When CuCoVO4 in Imma is calculated with r2SCAN+U+rVV10, the net moment is 0.00 μB per atom.
We ran r2SCAN meta-GGA on a dilute In impurity in tetragonal ScZrN2 in P4/mmm (remark: it replaces Sc; with a chemical potential of -3.49 eV for the replaced atom) and found that its heat of solution from its element is 2.01 eV.
When monoclinic RbFeCl3 in C2/c is calculated with r2SCAN+U, the nearest neighbours (Fe–Cl) is 2.44 Å and the nearest neighbours (Rb–Cl) is 3.53 Å.
When interstitial C in amorphous InGaZnO4 is calculated with HSE06 hybrid DFT (remark: this method missed its lab check; a learned potential made the glass; only 3 of 6 sites gave a value; often inside a band), the standard deviation over sites of the vertical level above valence band (charge +2 to +3) is 0.05 eV.